First-principles data

Pb3SnS4 [C2/m], -1.5% biaxial strain in the (001) plane | SevenNet-l3i5 (machine-learned potential) | softest optical mode frequency at q = 0 (negative if unstable): -26.01 cm⁻¹
F-43m LuNiSb (110) with a Cmcm ScSi (111) overlayer | r2SCAN+rVV10 | shortest distance across the interface: 2.24 Å | interfacial dipole energy: 0.449 eV
LaPd6Au5 [No. 71] | DFT-r2SCAN | n(La 5d) per atom summed over filled states: 2.2 | band center ε_5d − EF of occupied La states: -3.27 eV | n(La 4f) per atom summed over filled states: 0.3 | band center ε_4f − EF of occupied La states: -2.41 eV | n(Pd 4d) per atom summed over filled states: 9.4 | band center ε_4d − EF of occupied Pd states: -2.27 eV
Pb2Hg2Se3Te [R3m] | vdW-DF3-opt1 (remark: doubtful: it includes the strain energy of another functional's geometry) | heat of formation: -0.1 eV per atom